{"compound": "Ca2ZnGe3", "space_group": "P6/mmm", "system": "(40-41) facet", "method": "DFT (r2SCAN)", "surface energy [J/m²]": 0.71}
{"compound": "HgSnAs2", "space_group": "I-42d", "system": "(001) facet", "method": "r2SCAN+rVV10", "surface energy [J/m²]": 0.61}
{"compound": "NaSiBO4", "space_group": "P6_3", "system": "(10-10) facet", "method": "DFT (r2SCAN)", "surface energy [J/m²]": 0.99}
{"compound": "SrMg2Au4Al", "space_group": "R-3m", "system": "(10-10) facet, film 5.2 angstroms in thickness", "method": "DFT (r2SCAN)", "surface energy [J/m²]": 0.87}
{"compound": "CaZnSn", "space_group": "P6_3mc", "system": "(10-10) facet, terminated by half a layer of Ca over ZnSn", "method": "DFT (r2SCAN)", "surface energy [J/m²]": 1.04}
{"compound": "CaPd3O4", "space_group": "Pm-3n", "system": "(110) facet, terminated by half a layer of CaO2 over Pd", "method": "DFT (r2SCAN)", "surface energy [J/m²]": 1.78}
{"compound": "ordered W0.5Mo0.5OS", "space_group": "Pmc2_1", "system": "(013) facet", "method": "r2SCAN+rVV10", "remark": "may be polar", "surface energy [J/m²]": 1.20}
{"compound": "CsAlBr4", "space_group": "Pnma", "system": "(100) facet, terminated by Br over Cs", "method": "r2SCAN+rVV10", "surface energy [J/m²]": 0.18}
{"compound": "Cu2As", "space_group": "P4/nmm", "system": "(101) facet, terminated by Cu over Cu and As", "method": "DFT (r2SCAN)", "surface energy [J/m²]": 0.74}
{"compound": "CsDyCdTe3", "space_group": "Cmcm", "system": "(011) facet, terminated by Cd over Te", "method": "r2SCAN+rVV10", "surface energy [J/m²]": 0.42}
{"compound": "Sr3MnN3", "space_group": "P6_3/m", "system": "(20-21) facet", "method": "DFT (r2SCAN)", "surface energy [J/m²]": 0.80}
{"compound": "Ti3O", "space_group": "Pmma", "system": "(111) facet", "method": "DFT (r2SCAN)", "surface energy [J/m²]": 2.27}
{"compound": "Nb6Mo5Pt", "space_group": "Immm", "system": "(001) facet, film 20.3 angstroms in thickness", "method": "DFT (r2SCAN)", "surface energy [J/m²]": 3.01}
{"compound": "ZrIrBe", "space_group": "P-62m", "system": "(11-21) facet", "method": "DFT (r2SCAN)", "surface energy [J/m²]": 2.27}
{"compound": "Hg2Cd2TeSe3", "space_group": "P-4m2", "system": "(110) surface", "method": "r2SCAN+rVV10", "surface energy [J/m²]": 0.36}
{"compound": "Fr3ScF6", "space_group": "Fm-3m", "system": "(110) facet", "method": "DFT (r2SCAN)", "surface energy [J/m²]": 0.24}
{"compound": "Ba3Ge4", "space_group": "Immm", "system": "(010) surface, 10.0 Å film", "method": "DFT (r2SCAN)", "surface energy [J/m²]": 0.79}
{"compound": "TbPd2Si2", "space_group": "I4/mmm", "system": "(001) facet, terminated by half a layer of Tb over Si", "method": "DFT (r2SCAN)", "surface energy [J/m²]": 1.85}
{"compound": "AlB2As3", "space_group": "I-4m2", "system": "(100) facet, film 5.3 angstroms in thickness", "method": "hybrid DFT (HSE06)", "remark": "doubtful: it includes the strain energy of another functional's geometry", "surface energy [J/m²]": 1.15}
{"compound": "K2Pb3O4", "space_group": "P1", "system": "(100) facet", "method": "DFT (r2SCAN)", "surface energy [J/m²]": 0.24}
{"compound": "CeNiAl", "space_group": "P-62m", "system": "(10-10) facet, without spin polarization", "method": "DFT (r2SCAN)", "surface energy [J/m²]": 1.54}
{"compound": "Ni2SiO4", "space_group": "Fd-3m", "system": "(210) facet", "method": "r2SCAN+U+rVV10", "remark": "may be polar", "surface energy [J/m²]": 2.13}
{"compound": "pyrochlore Y2Ti2O7", "space_group": "Fd-3m", "system": "(110) facet", "method": "DFT (r2SCAN)", "surface energy [J/m²]": 1.11}
{"compound": "La2Pt4AlSi3", "space_group": "P-4m2", "system": "(102) facet", "method": "DFT (r2SCAN)", "surface energy [J/m²]": 1.37}